Simulation summary

Q: What does r2SCAN+rVV10 give for BaSrMgCl6 (P-31c)?
A: The energy separation ΔE to the next valence band is 0.00 eV.

Q: What does r2SCAN + SOC give for holes in Ga7AlSb8 (F-43m) (remark: The undoped crystal's own electrons and holes change the coefficient by 10 μV/K or more up to 10¹⁸ per cm³ at 600 K and up to 10¹⁹ at 900 K, and the second set's often at heavier doping and lower temperature too. Those values, of which some even have their sign reversed, hang on the gap, and on giving electrons and holes the same relaxation time. r2SCAN usually makes a gap too narrow. HSE06 gives these bands a gap of 0.76 eV)?
A: The Seebeck coefficient (1e+18 cm⁻³ doping, 600 K) is 390 μV K⁻¹, the Seebeck coefficient (1e+19 cm⁻³ doping, 600 K) is 292 μV K⁻¹ and the Seebeck coefficient (1e+20 cm⁻³ doping, 600 K) is 129 μV K⁻¹.